Cr2B3 (chromium boride) [Cmcm]
functional: r2SCAN meta-GGA
unit cell volume (Z = 4): 159.2 Å³

Ga3AlN4 (gallium aluminum nitride) [I-42m]
functional: HSE06 hybrid DFT
unit cell volume: 177.9 Å³
number of atoms in the cell: 16
volume per atom: 11.12 Å³

Mg2RhIr5B2 (magnesium rhodium iridium boride) [P4/mbm]
functional: r2SCAN meta-GGA
unit cell volume: 264.0 Å³
number of atoms in the cell: 20

CsCl-type YCu
functional: DFT (PBE)
unit cell volume (Z = 1): 42.35 Å³

BaSr2InO (barium strontium indium oxide) [P4/mmm]
functional: SevenNet-0 (machine-learned potential)
volume of the conventional unit cell (5 atoms): 150.8 Å³
volume per atom: 30.17 Å³

α-Zr [P63/mmc]
functional: EAM (force field)
unit cell volume: 46.84 Å³
number of atoms in the cell: 2
volume per atom: 23.42 Å³

Na3YBr6 (sodium yttrium bromide) [Fddd]
functional: r²SCAN+rVV10
unit cell volume (80 atoms): 2405 Å³

Ra2Cu2ThSe5 [C2/m]
functional: r²SCAN+rVV10
unit cell volume: 548.4 Å³
number of formula units Z: 2

NbWHfTiO8 [Pm]
functional: MACE-MPA-0 (machine-learned potential)
unit cell volume (Z = 1): 145.5 Å³
volume per atom: 12.12 Å³

MgLiN (magnesium lithium nitride) [P42/mmc]
functional: r2SCAN meta-GGA
volume of the unit cell: 68.66 Å³
number of atoms in the cell: 6

Ga5AlAs6 (gallium aluminum arsenide) [P3m1]
functional: DFT (PBEsol)
unit cell volume: 272.8 Å³
number of atoms in the cell: 12

α-PbO2-type SnO2 [Pbcn]
functional: r²SCAN+rVV10
volume of the conventional unit cell (12 atoms): 141.2 Å³

La4PdNiO8 [C2/m]
functional: DFT (PBE)
remark: not the ground state
unit-cell volume (28 atoms): 421.4 Å³

CTe2 [P42/mnm]
functional: r²SCAN+rVV10
unit-cell volume: 214.2 Å³
number of formula units Z: 2
volume per atom: 35.70 Å³

NbTeSe [R3m]
functional: r²SCAN+rVV10
unit cell volume (hexagonal axes, 9 atoms): 223.6 Å³
volume per atom: 24.84 Å³

CuInS2 (copper indium sulfide) [Pna21]
functional: r2SCAN meta-GGA
unit cell volume (Z = 4): 339.4 Å³
volume per atom: 21.21 Å³